Simulation summary

Crystal & Symmetry & Method & Unit cell volume (20 atoms) [Å³] \\
\hline
SnPbGe2Si16 & Pm & GFN1-xTB (tight binding) & 468.6 \\